{"compound": "C40 Si₂Ta (0001)", "space_group": "P6₂22, hexagonal", "method": "DFT-r2SCAN", "remark": "on (0001), nearest to Si and Ta", "dissociative chemisorption energy of H₂ with fragments on neighbouring sites at the r²SCAN level [eV]": -0.66}